DFT results

Q: What does r2SCAN+rVV10 give for monolayer MoSSe (S side down) on Au(110)?
A: The work per unit area to rigidly separate the interface is 0.842 J m-2, the interlayer spacing at the contact is 2.453 Å, the WF of the contact is 5.046 eV and the vacuum level shift on adding the 2D layer is -0.978 eV.

Task: estimate the r2SCAN+rVV10 result for Hf(10-10)/ML WS2 (remark: the sheet didn't stay whole).
Answer: work per unit area to rigidly separate the interface 5.793 J m-2, interlayer spacing at the contact 1.461 Å, WF of the contact 3.893 eV and vacuum level shift on adding the 2D layer 1.058 eV

Task: estimate the r2SCAN+rVV10 result for monolayer SnS2 on Sb(0001).
Answer: work per unit area to rigidly separate the interface 0.265 J m-2, interlayer spacing at the contact 3.342 Å and WF of the contact 4.154 eV

Task: estimate the r2SCAN+rVV10 result for Mo(100)/ML GeS (remark: the sheet didn't stay whole).
Answer: work per unit area to rigidly separate the interface 4.85 J m-2, interlayer spacing at the contact 1.55 Å, WF of the contact 3.91 eV and vacuum level shift on adding the 2D layer 0.337 eV

Q: What does r2SCAN+rVV10 give for Cu3Au(111)/ML PdS2?
A: The work per unit area to rigidly separate the interface is 0.998 J m-2, the interlayer spacing at the contact is 2.246 Å, the WF of the contact is 4.910 eV and the vacuum level shift on adding the 2D layer is -0.332 eV.

Task: estimate the r2SCAN+rVV10 result for monolayer WSe2 on Ru(0001).
Answer: work per unit area to rigidly separate the interface 1.289 J m-2, interlayer spacing at the contact 2.451 Å, WF of the contact 5.078 eV and vacuum level shift on adding the 2D layer -0.785 eV

Q: What does r2SCAN+rVV10 give for Nb(110)/ML PdSe2 (remark: the sheet didn't stay whole)?
A: The work per unit area to rigidly separate the interface is 4.969 J m-2, the interlayer spacing at the contact is 2.029 Å, the WF of the contact is 4.694 eV and the vacuum level shift on adding the 2D layer is 0.608 eV.

Task: estimate the r2SCAN+rVV10 result for monolayer BiOI on In(001).
Answer: work per unit area to rigidly separate the interface 0.315 J m-2, interlayer spacing at the contact 3.509 Å, WF of the contact 3.942 eV and vacuum level shift on adding the 2D layer 0.381 eV

Task: estimate the r2SCAN+rVV10 result for Ga(010)/ML Bi2Te3.
Answer: work per unit area to rigidly separate the interface 0.675 J m-2, interlayer spacing at the contact 2.495 Å and WF of the contact 4.848 eV

Task: estimate the r2SCAN+rVV10 result for Rh(110)/ML WS2.
Answer: work per unit area to rigidly separate the interface 1.81 J m-2, interlayer spacing at the contact 2.15 Å and WF of the contact 4.47 eV

Task: estimate the r2SCAN+rVV10 result for Nb(110)/ML MoSSe (S side down).
Answer: work per unit area to rigidly separate the interface 2.126 J m-2, interlayer spacing at the contact 2.19 Å, WF of the contact 4.723 eV and vacuum level shift on adding the 2D layer -0.491 eV

Q: What does r2SCAN+rVV10 give for Zr(0001)/ML ZrNCl (remark: the sheet didn't stay whole)?
A: The work per unit area to rigidly separate the interface is 1.30 J m-2, the interlayer spacing at the contact is 2.48 Å, the WF of the contact is 4.39 eV and the vacuum level shift on adding the 2D layer is 0.00464 eV.

Task: estimate the r2SCAN+rVV10 result for monolayer PdSe2 on 1T-TaSe2.
Answer: work per unit area to rigidly separate the interface 0.289 J m-2, interlayer spacing at the contact 3.136 Å and WF of the contact 4.847 eV

Q: What does r2SCAN+rVV10 give for HfTe2/ML MoSSe (Se side down)?
A: The work per unit area to rigidly separate the interface is 0.267 J m-2, the interlayer spacing at the contact is 3.605 Å, the WF of the contact is 4.884 eV and the vacuum level shift on adding the 2D layer is 0.707 eV.

Task: estimate the r2SCAN+rVV10 result for AuAl2(111)/ML GeS (remark: the sheet didn't stay whole).
Answer: work per unit area to rigidly separate the interface 1.140 J m-2, interlayer spacing at the contact 2.331 Å and WF of the contact 4.401 eV

Q: What does r2SCAN+rVV10 give for Au(100)/ML WSe2?
A: The work per unit area to rigidly separate the interface is 0.718 J m-2, the interlayer spacing at the contact is 2.798 Å, the WF of the contact is 5.202 eV and the vacuum level shift on adding the 2D layer is -0.813 eV.

Task: estimate the r2SCAN+rVV10 result for monolayer ZrS2 on Au(110).
Answer: work per unit area to rigidly separate the interface 0.804 J m-2, interlayer spacing at the contact 2.35 Å and WF of the contact 5.00 eV

Task: estimate the r2SCAN+rVV10 result for Rh(100)/ML MoS2.
Answer: work per unit area to rigidly separate the interface 1.901 J m-2, interlayer spacing at the contact 2.174 Å, WF of the contact 5.201 eV and vacuum level shift on adding the 2D layer -0.172 eV

Q: What does r2SCAN+rVV10 give for Pt(111)/ML PtSe2?
A: The work per unit area to rigidly separate the interface is 1.487 J m-2, the interlayer spacing at the contact is 2.296 Å, the WF of the contact is 5.826 eV and the vacuum level shift on adding the 2D layer is -0.699 eV.

Task: estimate the r2SCAN+rVV10 result for Pb(111)/ML HfS2.
Answer: work per unit area to rigidly separate the interface 0.482 J m-2, interlayer spacing at the contact 3.116 Å, WF of the contact 3.837 eV and vacuum level shift on adding the 2D layer 1.236 eV

Q: What does r2SCAN+rVV10 give for Ti(10-11)/ML HfSe2 (remark: the sheet didn't stay whole)?
A: The work per unit area to rigidly separate the interface is 2.88 J m-2, the interlayer spacing at the contact is 1.88 Å, the WF of the contact is 4.24 eV and the vacuum level shift on adding the 2D layer is 0.574 eV.

Task: estimate the r2SCAN+rVV10 result for Pb(100)/ML HfSe2.
Answer: work per unit area to rigidly separate the interface 0.407 J m-2, interlayer spacing at the contact 3.181 Å, WF of the contact 3.966 eV and vacuum level shift on adding the 2D layer 0.952 eV

Q: What does r2SCAN+rVV10 give for monolayer PtSe2 on NbN(100)?
A: The work per unit area to rigidly separate the interface is 1.63 J m-2, the interlayer spacing at the contact is 2.65 Å, the WF of the contact is 3.20 eV and the vacuum level shift on adding the 2D layer is 1.50 eV.

Q: What does r2SCAN+rVV10 give for NiSi2(110)/ML BiOBr?
A: The work per unit area to rigidly separate the interface is 0.269 J m-2, the interlayer spacing at the contact is 3.438 Å, the WF of the contact is 4.910 eV and the vacuum level shift on adding the 2D layer is -0.262 eV.

Q: What does r2SCAN+rVV10 give for monolayer PbI2 on Pd(111) (remark: the sheet didn't stay whole)?
A: The work per unit area to rigidly separate the interface is 1.18 J m-2, the interlayer spacing at the contact is 2.42 Å, the WF of the contact is 5.32 eV and the vacuum level shift on adding the 2D layer is -0.524 eV.

Q: What does r2SCAN+rVV10 give for Nb2CS2/ML PtSe2?
A: The work per unit area to rigidly separate the interface is 0.306 J m-2, the interlayer spacing at the contact is 3.26 Å, the WF of the contact is 5.75 eV and the vacuum level shift on adding the 2D layer is -0.285 eV.

Task: estimate the r2SCAN+rVV10 result for Zr(0001)/ML phosphorene (remark: the sheet didn't stay whole).
Answer: work per unit area to rigidly separate the interface 4.83 J m-2, interlayer spacing at the contact 1.93 Å, WF of the contact 4.36 eV and vacuum level shift on adding the 2D layer 0.141 eV

Task: estimate the r2SCAN+rVV10 result for 1T-TaSe2/ML MoS2.
Answer: work per unit area to rigidly separate the interface 0.300 J m-2, interlayer spacing at the contact 3.34 Å and WF of the contact 4.83 eV

Task: estimate the r2SCAN+rVV10 result for monolayer α-In2Se3 (octahedral In down) on VSe2.
Answer: work per unit area to rigidly separate the interface 0.259 J m-2, interlayer spacing at the contact 3.42 Å, WF of the contact 5.23 eV and vacuum level shift on adding the 2D layer -1.17 eV

Q: What does r2SCAN+rVV10 give for monolayer HfSe2 on Ta(100)?
A: The work per unit area to rigidly separate the interface is 2.194 J m-2, the interlayer spacing at the contact is 1.811 Å, the WF of the contact is 3.982 eV and the vacuum level shift on adding the 2D layer is 1.039 eV.

Task: estimate the r2SCAN+rVV10 result for monolayer PtSe2 on Al(110).
Answer: work per unit area to rigidly separate the interface 0.871 J m-2, interlayer spacing at the contact 2.367 Å, WF of the contact 4.103 eV and vacuum level shift on adding the 2D layer 0.726 eV

Task: estimate the r2SCAN+rVV10 result for Pb(110)/ML α-In2Se3 (tetrahedral In down).
Answer: work per unit area to rigidly separate the interface 0.337 J m-2, interlayer spacing at the contact 3.03 Å, WF of the contact 3.774 eV and vacuum level shift on adding the 2D layer 1.731 eV